With r2SCAN meta-GGA, we obtain for PtTb₂Ge₃ (20-21) in No. 191 a surface energy per unit area of 0.94 J/m^2.